Computed values

crystal; symmetry; case; theory; remark; result
Sc2Pr2BaO7; P42/mnm; self-localized hole; r²SCAN; -; "polaron binding energy 0.47 eV; height of the level above the top of the valence band 1.22 eV; energy cost of the lattice distortion 0.75 eV; hopping barrier 0.21 eV"
SbAsO4; P21/m; self-trapped hole; r2SCAN+rVV10; -; "polaron binding energy 0.35 eV; height of the level above the top of the valence band 1.23 eV; energy cost of the lattice distortion 0.88 eV; hopping barrier 0.14 eV"
Lu2BaO4; Pnma; small electron polaron; r²SCAN; no self-trapped carrier was found; polaron binding energy 0.00 eV
RuTaAs; F-43m; self-localized hole; r²SCAN; no self-trapped carrier was found; polaron binding energy 0.00 eV
half-Heusler PtTiGe; F-43m; small electron polaron; r²SCAN; no self-trapped carrier was found; polaron binding energy 0.00 eV
Zn2TeSe; Cm; self-localized hole; r2SCAN+rVV10; no self-trapped carrier was found; polaron binding energy 0.00 eV
NaW2O5(AsO4); P212121; self-trapped electron; r²SCAN; -; "polaron binding energy 0.31 eV; energy level below the conduction band minimum 1.12 eV; energy cost of the lattice distortion 0.81 eV"
Zn2MgSe3; Cc; self-localized hole; r²SCAN; no self-trapped carrier was found; polaron binding energy 0.00 eV